[PBE+D3(BJ)] monoclinic Se7S in Cm, No. 8: avg. NN distance (Se) = 2.435 Å, avg. NN distance (S) = 2.303 Å